compound  space group  theory  remark  mixing energy relative to MgGeP2 and MgSnP2 in the I-42d structure [meV/atom]
ordered MgSn0.5Ge0.5P2  I-4, tetragonal  r2SCAN+rVV10  doubtful: it includes the strain energy of another functional's geometry  4.537